| formula | space group | system | theory | remark | result |
|---|---|---|---|---|---|
| BaZrSb$_{2}$O$_{8}$ | P$\bar{3}$m1 | - | DFT (r2SCAN) | - | lowest optical-branch frequency at the BZ center (negative for an imaginary mode) -64.27 1/cm |
| B7NP3As3 | R3m | - | DFT-PBEsol | - | atomic volume 11.7 Å³/atom |
| LaTiNi$_{2}$Ge$_{2}$ | P$\bar{3}$m1 | - | DFT (r2SCAN) | metallic, and in good metals electrons carry most of the heat | electronic thermal conductivity κ$_{e}$ at 300 K estimated using the Wiedemann-Franz law 16 W/mK; Pugh's ratio B/G 1.93; longitudinal acoustic velocity 5.34 km/s; transverse wave speed c$_{T}$ 2.96 km/s; average sound velocity 3.29 km/s; Debye characteristic temperature 379 K; lower limit of lattice thermal conductivity 0.93 W/mK |
| CsGaS$_{3}$ | P2$_{1}$/c | calculated at 300 K | r²SCAN+rVV10 | - | lattice thermal conductivity κ$_{L}$ in the a direction 0.46 W/mK; lattice contribution to the b-axis thermal conductivity 0.47 W/mK; lattice part of the thermal conductivity along c 0.82 W/mK |